{"formula": "MoSi2-type Ti2Pd", "sg": "I4/mmm", "case": "W substituting for Ti, 1 in 18", "xc": "PBEsol", "near-Fermi-level density of states (DOS, window half-width ≈ 0.4 eV) [states/eV per atom]": 0.836}